Simulation summary

MACE-MPA-0 (machine-learned potential) gives orthorhombic SnInAu3Co3 [Pmm2] a cell volume V of 144.4 Å³ and a number of formula units Z of 1.
PBEsol+D3(BJ) predicts that hexagonal ZnLiAs [P63mc] has a cell volume V of 93.48 Å³ and a number of atoms in the cell of 6.
DFT (LDA) gives trigonal Pb3Ge2Si [P3m1] a cell volume V of 172.7 Å³ and a number of atoms in the cell of 6.
vdW-DF3-opt2 gives LaIr2Al2 [I4/mmm] a cell volume V (Z = 2) of 188.8 Å³ and a volume per atom of 18.88 Å³.
DFT-r2SCAN gives tetragonal RhCo2Ti3 [P4/mmm] a cell volume V (6 atoms) of 82.98 Å³.
DFT-HSE06 gives hexagonal ReK2H9 [P-62m] a cell volume V of 440.6 Å³, a number of atoms in the cell of 36 and a volume per atom of 12.24 Å³.
DFT-PBE gives trigonal MoVTaP3 [P3m1] a cell volume V of 87.80 Å³ and a number of atoms in the cell of 6.
DFT (LDA) gives CsRbBr2F4 [R-3m] (remark: doubtful: it relaxed to a cell whose proportions differ from the given one's by over 8%) a cell volume V (hexagonal axes) of 458.4 Å³ and a number of formula units Z of 3.
PET-OMat-S (machine-learned potential) predicts that tetragonal Na3Cl2Br [I4/mmm] has a cell volume V (12 atoms) of 296.0 Å³.
DFT-PBE gives tetragonal ZrTiO4 [I-4m2] a cell volume V of 157.6 Å³ and a number of formula units Z of 2.
PET-OMat-S (machine-learned potential) gives Pt7Zn [Fm-3m] a cell volume V (32 atoms) of 492.5 Å³ and a volume per atom of 15.39 Å³.
DFT-r2SCAN gives YSc2SiC [P4/mmm] a cell volume V (5 atoms) of 94.55 Å³.
HSE06+D3 gives monoclinic AuAgCl4 [C2/c] a cell volume V (Z = 4) of 615.4 Å³.
DFT-r2SCAN predicts that orthorhombic Fe3Na2As4 [Ibam] has a cell volume V of 681.5 Å³, a number of atoms in the cell of 36 and a volume per atom of 18.93 Å³.
PET-OMat-S (machine-learned potential) predicts that tetragonal In6NSb5 [P-4m2] has a cell volume V (Z = 1) of 386.0 Å³.
DFT-r2SCAN predicts that LiAlSi [F-43m] has a cell volume V of 207.0 Å³ and a number of atoms in the cell of 12.